Calculations on the osmium chloride OsCl3 (space group R-3m) with r²SCAN+rVV10 yield an avg. Bader charge (Os) of 1.12 e and an avg. Bader charge (Cl) of -0.37 e.
Calculations on the iridium tin germanide Ir4Sn3Ge (space group Pm) with DFT-r2SCAN yield an avg. Bader charge (Ir) of -0.83 e, an avg. Bader charge (Sn) of 0.92 e and an avg. Bader charge (Ge) of 0.58 e.
With DFT-r2SCAN, we obtain for Rb2PbSi3O9 (space group P6_3/m) an avg. Bader charge (Rb) of 0.89 e, an avg. Bader charge (Pb) of 2.37 e, an avg. Bader charge (Si) of 3.32 e and an avg. Bader charge (O) of -1.57 e.
With DFT-r2SCAN, we obtain for Eu2ScNbO7 (space group Imma) an avg. Bader charge (Eu) of 2.09 e, an avg. Bader charge (Sc) of 2.13 e, an avg. Bader charge (Nb) of 2.91 e and an avg. Bader charge (O) of -1.32 e.
Calculations on C17H13CuN3O6 (space group C2) with r²SCAN+rVV10 yield an avg. Bader charge (N) of -1.12 e, an avg. Bader charge (H) of 0.19 e, an avg. Bader charge (Cu) of 1.21 e, an avg. Bader charge (C) of 0.38 e and an avg. Bader charge (O) of -1.15 e.
Calculations on Co2(SO4)3 (space group R-3c) with r²SCAN+U yield an avg. Bader charge (Co) of 1.91 e, an avg. Bader charge (S) of 4.15 e and an avg. Bader charge (O) of -1.36 e.
With DFT-r2SCAN, we obtain for the barium palladium silicide BaPd2Si (space group R-3m) an avg. Bader charge (Ba) of 1.26 e, an avg. Bader charge (Pd) of -0.72 e and an avg. Bader charge (Si) of 0.17 e.
With r²SCAN+rVV10, we obtain for the uranium tin fluoride USn2F8 (space group C2/m) an avg. Bader charge (U) of 2.87 e, an avg. Bader charge (Sn) of 1.68 e and an avg. Bader charge (F) of -0.78 e.
Calculations on intermetallic YRu4Sn6 (space group I-42m) with DFT-r2SCAN yield an avg. Bader charge (Y) of 1.74 e, an avg. Bader charge (Ru) of -0.84 e and an avg. Bader charge (Sn) of 0.27 e.
Calculations on intermetallic ScZrPd2Sn2 (space group R3m) with DFT-r2SCAN yield an avg. Bader charge (Sc) of 1.63 e, an avg. Bader charge (Zr) of 1.68 e, an avg. Bader charge (Pd) of -1.42 e and an avg. Bader charge (Sn) of -0.24 e.
With DFT-r2SCAN, we obtain for the tantalum nickel boride TaNiB (space group Pnma) an avg. Bader charge (Ta) of 1.46 e, an avg. Bader charge (Ni) of -0.35 e and an avg. Bader charge (B) of -1.11 e.
With DFT-r2SCAN, we obtain for intermetallic Mg2MnPt3 (space group Cmmm) an avg. Bader charge (Mg) of 1.62 e, an avg. Bader charge (Mn) of 0.97 e and an avg. Bader charge (Pt) of -1.41 e.
Calculations on intermetallic InGa2Al2 (space group P4/mbm) with DFT-r2SCAN yield an avg. Bader charge (In) of 0.11 e, an avg. Bader charge (Ga) of -0.64 e and an avg. Bader charge (Al) of 0.58 e.
With DFT-r2SCAN, we obtain for Fr2PdF4 (space group P4/mmm) an avg. Bader charge (Fr) of 0.94 e, an avg. Bader charge (Pd) of 1.03 e and an avg. Bader charge (F) of -0.72 e.
Calculations on intermetallic Au2Bi (space group I4/mmm) with DFT-r2SCAN yield an avg. Bader charge (Au) of -0.32 e and an avg. Bader charge (Bi) of 0.63 e.
Calculations on Y6SbSe5 (space group C2/m) with r²SCAN+rVV10 yield an avg. Bader charge (Y) of 1.69 e, an avg. Bader charge (Sb) of -1.87 e and an avg. Bader charge (Se) of -1.66 e.
Calculations on intermetallic FeCo6 (space group R-3) with DFT-r2SCAN yield an avg. Bader charge (Fe) of 0.20 e and an avg. Bader charge (Co) of -0.03 e.
With DFT-r2SCAN, we obtain for La2SF4 (space group P4_2/mnm) an avg. Bader charge (La) of 2.26 e, an avg. Bader charge (S) of -1.30 e and an avg. Bader charge (F) of -0.80 e.
Calculations on SrCa2Pd (space group Cmcm) with DFT-r2SCAN yield an avg. Bader charge (Sr) of 1.05 e, an avg. Bader charge (Ca) of 0.82 e and an avg. Bader charge (Pd) of -2.69 e.
With r²SCAN+rVV10, we obtain for Si2H2S3 (space group P-42_1c) an avg. Bader charge (Si) of 2.70 e, an avg. Bader charge (H) of -0.64 e and an avg. Bader charge (S) of -1.37 e.
Calculations on SrCa5 (space group P4/mmm) with DFT-r2SCAN yield an avg. Bader charge (Sr) of 0.79 e and an avg. Bader charge (Ca) of -0.14 e.
With r²SCAN+rVV10, we obtain for Ag5In2Cl12 (space group C2/m) an avg. Bader charge (Ag) of 0.68 e, an avg. Bader charge (In) of 1.73 e and an avg. Bader charge (Cl) of -0.57 e.
Calculations on intermetallic Zr4AgIn (space group Cmmm) with DFT-r2SCAN yield an avg. Bader charge (Zr) of 0.47 e, an avg. Bader charge (Ag) of -1.08 e and an avg. Bader charge (In) of -0.80 e.
Calculations on intermetallic Ni3Ir (space group I4/mmm) with DFT-r2SCAN yield an avg. Bader charge (Ni) of 0.18 e and an avg. Bader charge (Ir) of -0.53 e.
Calculations on NaPu2Br6 (space group R3) with r²SCAN+U yield an avg. Bader charge (Na) of 0.88 e, an avg. Bader charge (Pu) of 1.75 e and an avg. Bader charge (Br) of -0.73 e.
With DFT-r2SCAN, we obtain for the manganese platinum silicide MnPtSi (space group Pnma) an avg. Bader charge (Mn) of 0.89 e, an avg. Bader charge (Pt) of -1.65 e and an avg. Bader charge (Si) of 0.77 e.
Calculations on CsAg2P2Se6 (space group P-1) with r²SCAN+rVV10 yield an avg. Bader charge (Cs) of 0.82 e, an avg. Bader charge (Ag) of 0.35 e, an avg. Bader charge (P) of 0.45 e and an avg. Bader charge (Se) of -0.40 e.
With r²SCAN+U, we obtain for MnZr4(PO4)6 (space group R-3) an avg. Bader charge (Mn) of 1.63 e, an avg. Bader charge (Zr) of 2.82 e, an avg. Bader charge (P) of 3.91 e and an avg. Bader charge (O) of -1.52 e.
With r²SCAN+rVV10, we obtain for Ca2Al(OH)6Br·2H2O (space group P-1) an avg. Bader charge (Ca) of 1.63 e, an avg. Bader charge (Al) of 2.60 e, an avg. Bader charge (O) of -1.36 e, an avg. Bader charge (H) of 0.58 e and an avg. Bader charge (Br) of -0.72 e.
With DFT-r2SCAN, we obtain for BiGeSbO6 (space group P312) an avg. Bader charge (Bi) of 2.12 e, an avg. Bader charge (Ge) of 2.53 e, an avg. Bader charge (Sb) of 3.06 e and an avg. Bader charge (O) of -1.28 e.
With DFT-r2SCAN, we obtain for intermetallic Zr6TiGa2 (space group P-62m) an avg. Bader charge (Zr) of 0.81 e, an avg. Bader charge (Ti) of -1.20 e and an avg. Bader charge (Ga) of -1.81 e.
With DFT-r2SCAN, we obtain for Y5GeSe4 (space group I4/m) an avg. Bader charge (Y) of 1.72 e, an avg. Bader charge (Ge) of -2.23 e and an avg. Bader charge (Se) of -1.60 e.